Calculations on MgZrIrAl in F-43m with PET-MAD-S 1.6 (machine-learned potential) yield a cell volume of 268.4 Å³ and a number of formula units Z of 4.

With r2SCAN meta-GGA, we obtain for Sr₁₃Ir₂ in P-1 a cell volume (15 atoms) of 734.2 Å³.

Calculations on zinc germanium diarsenide in P-4m2 with PET-MAD-S 1.6 (machine-learned potential) yield a cell volume (Z = 1) of 90.48 Å³.

With r2SCAN meta-GGA, we obtain for SnSi₃ in P-4m2 a cell volume of 93.54 Å³ and a number of formula units Z of 1.

With vdW-DF3-opt2, we obtain for Cu2BiScSe4 in I-42m a cell volume of 412.5 Å³, a number of atoms in the cell of 16 and a volume per atom of 25.78 Å³.

Calculations on NaCrO(SO4) in C2/c with r2SCAN+U yield a cell volume (Z = 4) of 355.8 Å³.

With DFT-LDA, we obtain for WHfMoO6 in P312 (remark: doubtful) a cell volume of 98.72 Å³, a number of atoms in the cell of 9 and a volume per atom of 10.97 Å³.

Calculations on Ba₂BO₃Br in P321 with LAK yield a cell volume (Z = 1) of 175.8 Å³.

Calculations on RbAcTe₂O₈ in C2/m with r2SCAN meta-GGA yield a cell volume of 756.5 Å³ and a number of atoms in the cell of 48.

Calculations on Ag₂ZnSiSe₄ in I-4 with HSE06 hybrid DFT yield a cell volume (16 atoms) of 390.4 Å³.

Calculations on Pd₇AuIn₄ in P-6m2 with vdW-DF3-opt1 yield a cell volume (Z = 1) of 201.1 Å³ and a volume per atom of 16.76 Å³.

With PBE+D3(BJ), we obtain for antiperovskite Ca₃PbO in Pm-3m a cell volume of 113.4 Å³ and a number of atoms in the cell of 5.

Calculations on ZrOsIr₄ in P4/mmm with r2SCAN meta-GGA yield a cell volume of 180.5 Å³ and a number of atoms in the cell of 12.

With r2SCAN-L, we obtain for Co₄Ni₂AlIn₅ in I4/mmm a cell volume of 348.9 Å³ and a number of formula units Z of 2.

With r2SCAN meta-GGA, we obtain for chalcopyrite AgAlSe2 in I-42d a cell volume (16 atoms) of 393.3 Å³.

Calculations on AlSb in Cmcm with revPBE yield a cell volume of 198.3 Å³, a number of atoms in the cell of 8 and a volume per atom of 24.79 Å³.